DFT results

Compound; Symmetry; Method; Shear modulus [GPa]; Young's modulus [GPa]
Sb2O5; C2/c; r2SCAN; 89; 224